First-principles data

LaSi₂TaO₈ [I4̄m2, #119] by GGA-PBEsol → unit cell volume (Z = 2) 284.1 Å³
LaSnF₇ [P2₁/c, #14] by r²SCAN → unit cell volume (36 atoms) 591.5 Å³, volume per atom 16.43 Å³
HfTi₃O₈ [P2, #3] by GGA-PBEsol → unit cell volume 127.5 Å³, number of formula units Z 1
MgZn₂O₃ [Cmc2₁, #36] by MACE-MPA-0 (machine-learned potential) → unit cell volume (24 atoms) 295.1 Å³, volume per atom 12.29 Å³
Sr₂Ni₂Ru₂Si₃Ge [C2, #5] by GGA-PBEsol → unit cell volume 342.6 Å³, number of formula units Z 2
KFe₂Mo₂O₁₀H₃ [C2/m, #12] by r2SCAN+U → unit cell volume (36 atoms) 446.0 Å³
CaMnO₄ [I4₁/amd, #141] by r²SCAN → unit cell volume 324.2 Å³, number of atoms in the cell 24
NaPt₂Se₃ [R3̄m, #166] by DFT-LDA → unit cell volume (hexagonal axes) 785.8 Å³, number of atoms in the cell 36
TaNbMo₂C₃ [R3m, #160] by PET-MAD-S 1.6 (machine-learned potential) → unit cell volume (hexagonal axes, Z = 3) 247.4 Å³, volume per atom 11.78 Å³
Tl₂Mn(H₂P₂O₇)₂·2H₂O [P1̄, #2] by r2SCAN+U → unit cell volume (Z = 1) 380.4 Å³
Zr2Ru3NiSi3 [Amm2] by MS1 → unit cell volume 265.7 Å³, number of formula units Z 2
Ce₂PdGa₁₂ [P4/nbm, #125] by r²SCAN → unit cell volume (30 atoms) 576.6 Å³
Cu₉Al₃Ge [P4̄3m, #215] by GGA-PBEsol → unit cell volume (Z = 4) 643.8 Å³
HfNbCSn [P3̄m1, #164] by PET-OMAD-S (machine-learned potential) → unit cell volume (Z = 2) 130.0 Å³
nickel monoboride (NiB) [Cmcm, #63] by GGA-PBE → unit cell volume 64.74 Å³, number of formula units Z 4
SnGe₇ [P4̄3m, #215] by r2SCAN+rVV10 → unit cell volume 192.3 Å³, number of formula units Z 1